When LiNCO (space group R3m) is calculated with DFT (PBEsol) (remark: without LO-TO splitting), the ω_max(Γ) is 2288 cm^-1.
When BaCo2Al9 (space group P6/mmm) (element: Al) is calculated with PBEsol, harmonic, the PBEsol rms displacement of Al along one axis at 298 K is 0.084 Å.
We ran DFT (PBEsol) on a carbon(111) slab (space group Fd-3m) (10.3 Å film, hydrogen-capped) and found that its surface IP is 3.47 eV.
We ran DFT (PBE) on Zr2Ir6B (space group Fm-3m) and found that its ρ_calc is 16.73 g/cc, its ΔE vs. competing phases is -125 meV/atom, its E_coh is 7.78 eV per atom and its electronic density of states at the Fermi level N(E_F) is 0.40 per eV per atom.
When vacancy-ordered double perovskite Rb2SnBr6 (space group Fm-3m) is calculated with HSE06 hybrid DFT, the calculated minimum vertical gap between the valence and conduction bands is 2.23 eV.
When Ba(BrO3)Br (space group R3m) is calculated with r2SCAN meta-GGA, the atomic volume is 22.8 Å³ per atom.
When a sheet of InGaSe2 (space group P-3m1) (3 layers) is calculated with PBE+D3(BJ), the cleaving energy is 0.30 J/m2.
We ran DFT (PBE) on Sc2CoNiGa2 (space group P21/m) (no spin) and found that its ρ_calc is 6.11 g/cc, its E_coh is 4.47 eV per atom and its electronic density of states at the Fermi level N(E_F) is 0.57 per eV per atom.